Simulation summary

Ti₅Bi (010) surface (space group Cmmm)
functional: r²SCAN+rVV10
surface energy: 1.4 J/m²

K₇Nb₈O₂₄ (100) surface (space group Pm-3m)
functional: DFT-r2SCAN
surface energy: 0.9 J/m²